When amorphous Si0.8Sc0.2O1.9 on 4H-SiC is calculated with r2SCAN with hybrid band edges (remark: a learned potential made the glass), the valence band discontinuity (barrier for holes from 4H-SiC into Si0.8Sc0.2O1.9) is 3.03 eV.
We ran r2SCAN with HSE06 band edges on a V3Pt electrode on Al2O3 (remark: a learned potential made the glass; doubtful) and found that its Schottky barrier Φp is 4.043 eV.
When W3Cd on amorphous HfSiO4 is calculated with r2SCAN with HSE06 band edges (remark: a learned potential made the glass; doubtful), the Schottky barrier Φp is 4.758 eV.
We ran r2SCAN with HSE06 band edges on YAg on top of CdZnTe2(001) (remark: this method failed its lab check) and found that its Schottky barrier Φp is 0.94 eV.